- orthorhombic EuAlF5 (Immm, #71): DFT-r2SCAN energy above the convex hull 57 meV/atom, atomization energy per atom 5.38 eV atom⁻¹, D_calc 4.33 g/cm^3
- trigonal Rb2KBi2Cl9 (P321, #150): r²SCAN+rVV10 atomic volume 32 A^3/atom
- monoclinic CrCo2Te4 (C2/m, #12), with the lattice vectors of CrRh2Te4: PBEsol+SOC net magnetization 0.6 Bohr magnetons per atom
- Pd8In2Bi (Cmmm), Cd substituting for In, 1 in 6: BEEF-vdW density of states within about 0.4 eV of the Fermi energy 0.475 states/eV per atom
- tetragonal BaCaAs (I4/mmm, #139): r²SCAN+rVV10 absorptance averaged over the solar spectrum in the opaque limit 70 %, daylight transmission at 10 nm thickness 54 %, spectral extent of optical hyperbolicity 0.09 eV, average interband contribution to Im(ε) in the 800–2500 nm range 4.0
- monoclinic ordered Ga0.5Al0.25In0.25As0.75Sb0.25 (Cm, #8), ε_biax = +1% in the (100) plane: revTPSS calculated smallest valence-to-conduction band gap at the same k-point 0.250 eV
- tetragonal Ba2GaAl4Si3 (P-4m2, #115): DFT-r2SCAN reflectance at a wavelength of 450 nm 56 %, reflectance at a wavelength of 550 nm 56 %, reflectance at a wavelength of 633 nm 53 %, reflectance at a wavelength of 650 nm 53 %
- tetragonal Pt4Zn3In (I4/mmm, #139): DFT-r2SCAN Bader volume averaged over Pt sites 18.8 Å3, Bader volume averaged over Zn sites 10.4 Å3, Bader volume averaged over In sites 13.6 Å3